Within r2SCAN+rVV10, C10H16Cl2N2O4 in P21/c is found to have a m_e* (DOS) of 24 m₀, a conduction band effective density of states N_c at 300 K of 3e+21 cm⁻³, an energy offset of the second conduction band from the first of 0.00 eV, a m_h of 9.2 m₀, a valence band DOS mass of 8.3 m₀ and a N_v at 300 K of 6e+20 cm⁻³. Within r2SCAN meta-GGA, K2Cr2HAsO10 in P3_2, No. 145 is found to have a m_e* (DOS) of 6.6 m₀, a conduction band effective density of states N_c at 300 K of 4.3e+20 cm⁻³, an energy offset of the second conduction band from the first of 0.00 eV, a m_h of 42 m₀, a valence band DOS mass of 25 m₀ and a N_v at 300 K of 3.1e+21 cm⁻³. Within r2SCAN meta-GGA, FrIF4 in I4/mcm, No. 140 is found to have a m_e* (DOS) of 0.94 m₀, a conduction band effective density of states N_c at 300 K of 2.3e+19 cm⁻³, an energy offset of the second conduction band from the first of 0.54 eV, a m_h of 34 m₀, a valence band DOS mass of 22 m₀ and a N_v at 300 K of 2.6e+21 cm⁻³. SrAg2NpCl8 in P-1, No. 2 was studied in r2SCAN+rVV10, where its m_e* (DOS) equals 11 m₀, its conduction band effective density of states N_c at 300 K equals 8.7e+20 cm⁻³, its energy of the next same-spin conduction band above the lowest conduction band equals 0.08 eV, its E_CBM(opposite spin) − E_CBM equals 0.57 eV, its m_h equals 4.5 m₀ and its valence band DOS mass equals 5.5 m₀. K4BiF in Cmcm, No. 63 was studied in r2SCAN+rVV10, where its m_e* (DOS) equals 0.16 m₀, its conduction band effective density of states N_c at 300 K equals 1.6e+18 cm⁻³, its energy offset of the second conduction band from the first equals 0.95 eV, its m_h equals 1.2 m₀, its valence band DOS mass equals 2.0 m₀ and its N_v at 300 K equals 7.2e+19 cm⁻³. Within r2SCAN+rVV10, BaSmCl5 in C2/c, No. 15 is found to have a m_e* (DOS) of 2.4 m₀, a conduction band effective density of states N_c at 300 K of 9.3e+19 cm⁻³, an energy offset of the second conduction band from the first of 0.08 eV, a m_h of 1.5 m₀, a valence band DOS mass of 1.5 m₀ and a N_v at 300 K of 4.7e+19 cm⁻³. Within r2SCAN meta-GGA, K5OsO6 in C2/m, No. 12 is found to have a m_e* (DOS) of 10 m₀, a conduction band effective density of states N_c at 300 K of 8.1e+20 cm⁻³, an energy of the next same-spin conduction band above the lowest conduction band of 0.00 eV, a m_h of 17 m₀, a valence band DOS mass of 16 m₀ and a N_v at 300 K of 1.6e+21 cm⁻³. Within r2SCAN meta-GGA, VSbO4 in P2_1/c, No. 14 is found to have a m_e* (DOS) of 7.7 m₀, a conduction band effective density of states N_c at 300 K of 5.3e+20 cm⁻³, an energy of the next same-spin conduction band above the lowest conduction band of 0.37 eV, a m_h of 4.0 m₀, a valence band DOS mass of 6.5 m₀ and a N_v at 300 K of 4.1e+20 cm⁻³. Within r2SCAN meta-GGA, Bi2Te2O5(TeO3)2 in P21/c is found to have a m_e* (DOS) of 2.4 m₀, a conduction band effective density of states N_c at 300 K of 9.4e+19 cm⁻³, an energy offset of the second conduction band from the first of 0.00 eV, a m_h of 5.9 m₀, a valence band DOS mass of 5.6 m₀ and a N_v at 300 K of 3.3e+20 cm⁻³. Within r2SCAN+rVV10, Dy5C2Br9 in P2_1/c, No. 14 is found to have a m_e* (DOS) of 6.9 m₀, a conduction band effective density of states N_c at 300 K of 4.5e+20 cm⁻³, an energy offset of the second conduction band from the first of 0.00 eV, a m_h of 12 m₀, a valence band DOS mass of 7.0 m₀ and a N_v at 300 K of 4.7e+20 cm⁻³. Fr2MnF6 in Fm-3m, No. 225 was studied in r2SCAN+U, where its m_e* (DOS) equals 7.8 m₀, its conduction band effective density of states N_c at 300 K equals 5.5e+20 cm⁻³, its energy of the next same-spin conduction band above the lowest conduction band equals 0.02 eV, its E_CBM(opposite spin) − E_CBM equals 0.67 eV, its m_h equals 4.1 m₀ and its valence band DOS mass equals 4.9 m₀. SrSbO2I in Cmcm, No. 63 was studied in r2SCAN meta-GGA, where its m_e* (DOS) equals 1.1 m₀, its conduction band effective density of states N_c at 300 K equals 2.8e+19 cm⁻³, its energy offset of the second conduction band from the first equals 0.37 eV, its m_h equals 1.8 m₀, its valence band DOS mass equals 2.9 m₀ and its N_v at 300 K equals 1.3e+20 cm⁻³.